{"formula": "Y2IrPtSi4", "sg": "Amm2", "xc": "r²SCAN", "interband contribution to ε2 at 3 eV": 11, "interband contribution to ε2 at 5 eV": 8.0}
{"formula": "GdY2Rh2PdTl3", "sg": "Amm2, orthorhombic", "xc": "r²SCAN", "saturation magnetization [T]": 0.43, "P(EF) [%]": 6}
{"formula": "Cs3RbMo2O8", "sg": "P-3m1, trigonal", "xc": "r²SCAN", "shortest Mo–O bond length [Å]": 1.75, "shortest Rb–O bond length [Å]": 2.81, "shortest Cs–O bond length [Å]": 2.86}
{"formula": "Tl2Zn3TcF12", "sg": "R-3m, rhombohedral", "xc": "r²SCAN", "mean combined spin moment of each Tc atom and the polarization it induces [Bohr magnetons]": 3}
{"formula": "RaPaO2N", "sg": "P4/mmm", "xc": "r²SCAN", "electron DOS mass mde [m_0]": 6.8, "effective density of states at the conduction band edge at 300 K [per cm³]": 4.4e+20, "energy separation between the two lowest conduction bands [eV]": 0.19, "mh* [m_0]": 0.94, "density of states effective mass of holes [m_0]": 1.5, "300 K effective density of valence-band states NV [per cm³]": 4.7e+19}
{"formula": "CaPd4Si2", "sg": "P42/mnm, tetragonal", "xc": "r²SCAN", "Fermi velocity vF (rms) [×10⁶ m/s]": 0.50, "logarithmic moment ωln of the Eliashberg function [meV]": 17, "λ-weighted rms phonon frequency √⟨ω²⟩ [meV]": 23, "EPC constant λ × second moment of the phonon energy ⟨ω²⟩ [meV²]": 200, "λ-weighted median phonon energy [meV]": 17, "energy of the highest-frequency phonon mode [meV]": 43}
{"formula": "TaRhPt", "sg": "Imm2, orthorhombic", "xc": "r²SCAN", "shortest Ta–Rh bond length [Å]": 2.73, "shortest Ta–Pt bond length [Å]": 2.78}
{"formula": "BaAl2TiO6", "sg": "R-3, rhombohedral", "case": "lattice parameters set to BaAl2HfO6 values", "xc": "HSE06+BSE", "binding energy of the lowest Q = 0 exciton [eV]": 1.399, "lowest bright exciton energy [eV]": 3.383, "photon energy at which the absorption coefficient reaches 10 μm⁻¹ [eV]": 3.576, "reflectance at 589 nm [%]": 10.94, "refractive index at 589 nm": 1.988}
{"formula": "InAl5N4P2", "sg": "Cm, monoclinic", "case": "neutral missing Al atom (site 5 of 5), supercell of 36 atoms", "xc": "GGA-PBEsol", "mean outward relaxation of the nearest neighbours around the defect [Å]": -0.663, "maximum change in position of a host atom [Å]": 1.998}
{"formula": "Pb6B10O21", "sg": "P-1, triclinic", "case": "Ge at the B position, 2i, frac. coords. 0.44 0.57 0.8, growth conditions minimizing the defect's E_form", "xc": "r2SCAN with HSE06 band edges", "formation energy (charge 0, Fermi level at VBM) [eV]": 2.29, "formation energy (charge -1, Fermi level at VBM) [eV]": 3.71, "formation energy (charge -2, Fermi level at VBM) [eV]": 7.83, "formation energy (charge -3, Fermi level at VBM) [eV]": 12.16}
{"formula": "Mn3Ga2Al2", "sg": "I4/mmm", "xc": "r²SCAN", "calculated VBM–CBM gap [eV]": 0.0}
{"formula": "barium trimolybdate", "sg": "P21/c, monoclinic", "xc": "r²SCAN", "pressure derivative of the band gap [meV/GPa]": -5.9, "calculated band gap volume deformation potential [eV]": 0.25, "calculated V(∂Eg^dir/∂V) [eV]": -0.21, "bulk modulus −V(∂P/∂V) [GPa]": 42.8}
{"formula": "TiSnO4", "sg": "Cm, monoclinic", "case": "600 K", "xc": "r²SCAN", "cutoff frequency for 50% of the phonon heat transport in 100 nm grains [1/cm]": 90, "cutoff frequency for 90% of the phonon heat transport in 100 nm grains [1/cm]": 244}
{"formula": "Rb3LaCe2Se6", "sg": "C2/m", "xc": "r2SCAN+rVV10", "volume [Å³ per atom]": 33}
{"formula": "Na6Ge2S7", "sg": "C2/c", "xc": "r²SCAN", "C11 [GPa]": 35.4, "C12 [GPa]": 17.1, "C13 [GPa]": 21.0, "C22 [GPa]": 50.6, "C23 [GPa]": 16.9, "C33 [GPa]": 41.4}
{"formula": "NaMnCl4", "sg": "P2/c, monoclinic", "case": "temperature: 300", "xc": "Boltzmann equation in r2SCAN+rVV10", "mean relative phonon linewidth at 300 K (dispersion-corrected r2SCAN) [%]": 7.6, "relative coherence contribution to the lattice thermal conductivity at 300 K (BTE, r2SCAN) [%]": 32.80}